## MgTaN2 (I41/amd, tetragonal)
r²SCAN results
difference in reflectivity between polarization directions at a wavelength of 633 nm: 53 points